| Crystal | Symmetry | Functional | Remark | Volume of the unit cell [Å³] | Number of formula units Z |
|---|---|---|---|---|---|
| AgCr$_2$BiBr$_8$ | I422 | GGA-PBEsol | not the ground state | 639.2 | 2 |
| Ti3Cu2CdGa6 | P4/mmm | vdW-DF-cx | - | 179.2 | 1 |